DFT results

compound; space group; method; result
Ga3InAsSb2P; Pm; PBEsol; "volume of the unit cell 208.9 Å³; number of atoms in the cell 8"
Ga₃In₄As₆Sb; R3m; SevenNet-l3i5 (machine-learned potential); "volume of the unit cell (hexagonal axes) 1175 Å³; number of atoms in the cell 42"
Ga₄Au₄Sc₂YLa; C2/m; HSE06; "volume of the unit cell 490.3 Å³; number of formula units Z 2"
SrRb₂Cl₄; I4̄2d; r2SCAN; volume of the unit cell (28 atoms) 836.6 Å³
KNbO3; Pm-3m; rev-vdW-DF2; "volume of the unit cell 65.02 Å³; number of atoms in the cell 5"
ScFeZn₇O₁₀; R3m; r²SCAN+U; "volume of the unit cell (hexagonal axes, 57 atoms) 666.9 Å³; volume per atom 11.70 Å³"
Mn₃YCa₃O₉; P1; r²SCAN+U; volume of the unit cell (Z = 1) 199.5 Å³
In₂AlMgSr₂; Cm; PBEsol; "volume of the unit cell (12 atoms) 335.6 Å³; volume per atom 27.96 Å³"
Bi₃Te₂Se; P3m1; GFN1-xTB (tight binding); volume of the unit cell (12 atoms) 353.6 Å³
CrCu₂GeSe₄; Pmn2₁; r2SCAN; "volume of the unit cell (Z = 2) 354.9 Å³; volume per atom 22.18 Å³"
PdNiSn; P4/nmm; r²SCAN+rVV10; "volume of the unit cell (6 atoms) 94.14 Å³; volume per atom 15.69 Å³"
L10 PdPt; -; HSE06; "volume of the unit cell 29.84 Å³; number of formula units Z 1"
YLuO3; R-3c; PBE; "volume of the unit cell (hexagonal axes, Z = 6) 420.8 Å³; volume per atom 14.03 Å³"
Pb₄Cu₂Fe₂Tb₃; C2/m; PBE; "volume of the unit cell 488.0 Å³; number of formula units Z 2; volume per atom 22.18 Å³"
Sr-åkermanite (strontium magnesium disilicate); P4̄2₁m; rev-vdW-DF2; volume of the unit cell (24 atoms) 334.3 Å³
Rh₅ScU₂B₂; P4/mbm; r2SCAN; volume of the unit cell (20 atoms) 305.2 Å³
CrPd₂Se₄; P4₁22; r2SCAN; "volume of the unit cell 581.0 Å³; number of formula units Z 4"
RuSc₂Si; Fm3̄m; r2SCAN; volume of the unit cell (Z = 4) 269.1 Å³
ZnIr₄Y₂Ge₃; P4̄m2; r2SCAN; volume of the unit cell (10 atoms) 176.4 Å³
Ti₂Ge₂O₅; P4̄m2; r²SCAN+U; "volume of the unit cell 941.0 Å³; number of formula units Z 8"
InAl2NAs2; Imm2; PBEsol; "volume of the unit cell 235.0 Å³; number of atoms in the cell 12"
AlInPAs; P3m1; PBE; "volume of the unit cell 99.50 Å³; number of formula units Z 1"
Cu2SiSe3; Cc; r²SCAN+rVV10; "volume of the unit cell 489.6 Å³; number of formula units Z 4; volume per atom 20.40 Å³"
Nb₅As₂P₃; P6̄m2; PBEsol; "volume of the unit cell (10 atoms) 161.9 Å³; volume per atom 16.19 Å³"